First-principles data

Crystal	Space group	System	Theory	CO adsorption energy (HSE06+D4) [eV]
(0 1 0) As2 Cs2 Ni1 surface	Cmcm	slab: large	the study of adsorption in HSE06+D4 (starting from r2SCAN's structures)	-0.50